Calculated properties

Calculations on HfPt2Au (space group Pmmn) with r2SCAN yield an energy above the convex hull of 36 meV atom⁻¹, a cohesive energy per atom of 6.20 eV per atom, a total DOS at the Fermi energy of 0.35 per eV per atom, a Sommerfeld parameter γ from the bare DOS at E_F of 3.28 mJ/(mol K²), a calculated density of 19.01 g/cm3 and a ΔH_f (incl. SOC) of -0.897 eV per atom.